Computed values

- SiTe in C2, sheet, layer count 3: rVV10 cleavage energy E_cl 0.36 J/m²
- Si2Se in Cmcm, sheet, layer count 2: r2SCAN+rVV10 cleavage energy E_cl 0.30 J/m²
- ZrSe2Cl2 in C2/m, sheet, layer count 2: r2SCAN+D3(BJ) cleavage energy E_cl 0.27 J/m²
- Nb3S4 in P-3m1, sheet, 2 layers: rVV10 cleavage energy E_cl 0.49 J/m²
- HfTaSe2Te2 in C2/m, sheet, 1 layer thick: rVV10 cleavage energy E_cl 0.44 J/m²
- 2H-WS2, sheet, layer count 2: r2SCAN+D3(BJ) cleavage energy E_cl 0.48 J/m²
- PdGeS3 in Cmc21, sheet, 3 layers: r2SCAN+rVV10 cleavage energy E_cl 0.27 J/m²
- InAlCl6 in C2, sheet, 3 layers: r2SCAN+D3(BJ) cleavage energy E_cl 0.19 J/m²
- Ga2Se5 (gallium selenide) in C2/m, sheet, layer count 2: DFT (LDA) cleavage energy E_cl 0.21 J/m²
- Bi2OS2 in C2/m, sheet, 1 layer thick: r2SCAN+D3(BJ) cleavage energy E_cl 0.45 J/m²
- Bi2Sb2S3Te3 in Pm, sheet, layer count 2: rVV10 cleavage energy E_cl 0.38 J/m²
- GeBiGaTe4 in C2/m, sheet, 2 layers: rVV10 (remark: doubtful: the cells may differ in a second way, such as a distortion that only some of them made, so their differences needn't come from the stated change) cleavage energy E_cl 0.12 J/m²
- Hf3ZrSeTe7 in Cm, sheet, 1 layer thick: rVV10 cleavage energy E_cl 0.41 J/m²
- ZrSSe in P2/m, sheet, layer count 2: rVV10 cleavage energy E_cl 0.40 J/m²
- Pd3V2S8 (palladium vanadium sulfide) in P-3m1, sheet, layer count 3: rVV10 cleavage energy E_cl 0.47 J/m²
- AsSBr in P2_1/m, sheet, layer count 3: r2SCAN+D3(BJ) cleavage energy E_cl 0.24 J/m²
- 14H-PbI2 in P3m1, sheet, 2 layers: r2SCAN+rVV10+SOC cleavage energy E_cl 0.19 J/m²
- Hf2VS6 (hafnium vanadium sulfide) in R-3, sheet, layer count 2: r2SCAN+D3(BJ) cleavage energy E_cl 0.39 J/m²
- Hf4ZrSTe9 in Cm, sheet, 2 layers: r2SCAN+D3(BJ)-ATM cleavage energy E_cl 0.28 J/m²
- Hf3TiS4Se4 in Cm, sheet, 1 layer: rVV10 cleavage energy E_cl 0.39 J/m²
- WMoS3Se in C2/m, sheet, layer count 2: r2SCAN+D3(BJ) cleavage energy E_cl 0.48 J/m²
- W2O3I4 in C2/m, sheet, 1 layer thick: r2SCAN+rVV10 cleavage energy E_cl 0.26 J/m²
- SbSe2 in C2/m, sheet, 1 layer thick: r2SCAN+D3(BJ) cleavage energy E_cl 0.34 J/m²
- WSnS4 in Pmmn, sheet, 1 layer: DFT (LDA) cleavage energy E_cl 0.34 J/m²
- ReSeTe in P-1, sheet, 2 layers: MACE-MPA-0+D3(BJ) (machine-learned potential) cleavage energy E_cl 0.66 J/m²
- MgI2 (magnesium iodide) in P3m1, sheet, layer count 2: PET-OMAD-S+D3(BJ) (machine-learned potential) cleavage energy E_cl 0.35 J/m²
- ZrSn2Se6 (zirconium tin selenide) in P-31m, sheet, layer count 2: rVV10 (remark: doubtful: the cells may differ in a second way, such as a distortion that only some of them made, so their differences needn't come from the stated change) cleavage energy E_cl 0.35 J/m²
- Nb3Se2 (niobium selenide) in I4/mmm, sheet, 1 layer thick: r2SCAN+D3(BJ) cleavage energy E_cl 0.63 J/m²
- AsO2 in Pnma, sheet, layer count 2: rev-vdW-DF2 cleavage energy E_cl 0.86 J/m²
- NbPo2H in R3m, sheet, 1 layer thick: r2SCAN+D3(BJ) cleavage energy E_cl 0.46 J/m²
- La2PbI2 (lanthanum lead iodide) in P-3m1, sheet, 1 layer thick: optB86b-vdW cleavage energy E_cl 0.23 J/m²
- ScSiSe3 in R-3, sheet, 1 layer thick: MACE-MPA-0+D3(BJ) (machine-learned potential) cleavage energy E_cl 0.33 J/m²